KLiCu$_{2}$Br$_{4}$ (I222)
functional: HISS
unit-cell volume: 457.8 Å³
number of formula units Z: 2
volume per atom: 28.61 Å³

Ca2CuSb (I4/mmm)
functional: PBEsol
unit-cell volume (8 atoms): 197.1 Å³

BiTe (P-3m1)
functional: PET-MAD-S 1.6+D3(BJ) (machine-learned potential)
volume of the unit cell: 417.6 Å³
number of atoms in the cell: 12

Zn$_{2}$HfO$_{4}$ (Fd$\bar{3}$m)
functional: PBEsol
cell volume V: 646.8 Å³
number of atoms in the cell: 56

Ag$_{3}$Pt (I4/mmm)
functional: r2SCAN+SOC
volume of the conventional unit cell (8 atoms): 133.0 Å³

Ti$_{2}$Sn (P6$_{3}$/mmc)
functional: rMS-RPBEl
unit cell volume (Z = 2): 109.6 Å³

Zr$_{3}$NbFe$_{4}$P$_{4}$ (Pm)
functional: MACE-MPA-0 (machine-learned potential)
cell volume (12 atoms): 163.8 Å³

Ga2TeF4 (Cmcm)
functional: r2SCAN+rVV10
cell volume V (28 atoms): 523.9 Å³